[r²SCAN] monoclinic potassium neodymium double tungstate (space group C2/m) (remark: 4f levels left out): energy above hull = 0.0 meV/atom, density = 6.73 g/cm³, formation energy with spin-orbit coupling = -2.732 eV/atom
[MS1] alpha-NiMoO4 (space group C2/m), Nb substituting for Mo (site 2 of 2), 25% Nb: net spin moment of the cell = 7 μB, largest spin moment on one atom = 1.655 μB
[r²SCAN+rVV10] inverse perovskite Ba3PbO(100) surface, terminated by half a plane of Ba2O over BaPb: tensile surface stress averaged over directions = 0.7 N/m
[r²SCAN-L] cubic Al1 Cu1 Nb1 Ni1 (space group F-43m): volume = 13.6 Å³/atom
[r²SCAN] AuCu3-type ThSn3: states at the Fermi level per eV per atom of its element (Th 6d) = 0.45, states at the Fermi level per eV per atom of its element (Th 5f) = 0.70, states at the Fermi level per eV per atom of its element (Sn 5s) = 0.067, states at the Fermi level per eV per atom of its element (Sn 5p) = 0.43
[HSE] orthorhombic Al2 In1 N3 (space group Cmc21): calculated band gap = 3.51 eV
[B3LYP] monoclinic Cd3 Hg3 S1 Se5 (space group Cm): calculated band gap = 0.78 eV
[r²SCAN] orthorhombic Au5 Cu1 Y6 (space group Cmmm): states at Fermi level with spin-orbit coupling = 0.54 per eV per atom
[PBEsol+DMFT] B20 manganese monogermanide, at 10 GPa: largest lasting moment of a d shell in the paramagnet = 1.205 μB, largest instantaneous moment of a d shell = 2.252 μB, mass enhancement of the quasiparticles = 2.629
[SevenNet-0 (machine-learned potential)] tetragonal Al2 Cs1 K1 Si2 (space group P4mm) (remark: doubtful: it relaxed to a cell whose proportions differ from the given one's by over 8%; without LO-TO splitting): highest zone-center phonon frequency = 320 cm-1
[r²SCAN] Zn2Ru2O5 (space group Pca21): density = 7.01 g/cm³, energy above competing phases = 83 meV/atom, cohesive energy = 4.55 eV/atom
[r²SCAN+rVV10] cubic In1 Pr4 Te3 (space group Pm-3m): density = 6.75 g/cm³, states at Fermi level = 0.32 per eV per atom
[r²SCAN] BaAuGe2 (space group Cmcm): resistivity times mean free path along worst axis = 62.7 ×10⁻¹⁶ Ω m²
[strained cells' stresses (r²SCAN+rVV10)] Au3NbTe4 (space group P-43m), temperature: 900, bands: hse06, carriers: electrons, doping: 19: longitudinal modulus, as AMSET was given it = 58 GPa
[r²SCAN+rVV10] P4/mbm Nb3Si2 (100) on Pmn21 Te2SO7 (010): shortest distance across = 2.11 Å, interface dipole = -2.80 eV
[r²SCAN] monoclinic F8 Np2 Rb1 (space group C2/m): volume = 15.8 Å³/atom
[r²SCAN] Hf3N4 (space group C2/m), -2.25% biaxial strain in the (001) plane, other dimensions held: lowest optical phonon at the zone centre (negative if imaginary) = 103.5 cm⁻¹
[PET-OMat-S+D3(BJ) (machine-learned potential)] Nb4AsP3 (space group Pm), neutral P vacancy (site 3 of 6), 32-atom cell, from the pure elements: formation energy = 4.52 eV
[r²SCAN] tetragonal Ag3 Pt1 Ti8 (space group P4/mmm): plasma frequency = 3.41 eV, rms Fermi velocity = 3.81 ×10⁵ m/s, resistivity times mean free path = 17.2 ×10⁻¹⁶ Ω m², lowest plasma frequency = 2.60 eV, highest plasma frequency = 3.76 eV, resistivity times mean free path along best axis = 14.6 ×10⁻¹⁶ Ω m²
[r²SCAN] tetragonal Ca1 O6 Ru1 Sr2 (space group I4/m): net magnetic moment = 0.00 μB/atom
[r²SCAN+rVV10] tetragonal Ba1 Cs2 Np2 S7 (space group I4/mmm): mean electron effective mass = 15.00 m_e
[GGA-PBEsol] tetragonal Ge1 Mg3 Te4 (space group I-42m): lowest optical phonon at the zone centre (negative if imaginary) = 39.03 cm⁻¹, mean electronic relative permittivity = 7.352, long-wavelength refractive index (mean over directions) = 2.711
[r²SCAN+rVV10] Pm-3m LaMg(100) on I-42d AgInTe2(001) (remark: this method failed a lab check: work of separation): work of separation = 2.38 J/m²
[r²SCAN] rhombohedral Ba1 F1 Pt1 (space group R-3m): elastic constant (C11) = 141 GPa, elastic constant (C12) = 82.5 GPa, elastic constant (C13) = 35.8 GPa, elastic constant (C33) = 114 GPa, elastic constant (C44) = 21.7 GPa, elastic constant (C14) = 3.0 GPa